Computed values

- Li2NiH5 (space group Cmcm): r2SCAN shifted to the HSE06 gap refractive index at 589 nm (along a) 0.98, refractive index at 589 nm (along b) 1.97, refractive index at 589 nm (along c) 2.08
- SrAg4Zn2 (space group #139): DFT-r2SCAN energy of formation -0.15 eV/atom
- rhombohedral LaAlO3(01-12) on Pd(100): r2SCAN+rVV10 (remark: an idealized interface; this method failed its lab check) inverse interface capacitance with relaxed ions 1.8 m²/F, added equivalent oxide thickness with relaxed ions 0.6 Å
- Ba2YZrO6 (space group #225): DFT-r2SCAN mean Bader charge (Ba) 1.59 e, mean Bader charge (Y) 2.20 e, mean Bader charge (Zr) 2.64 e, mean Bader charge (O) -1.34 e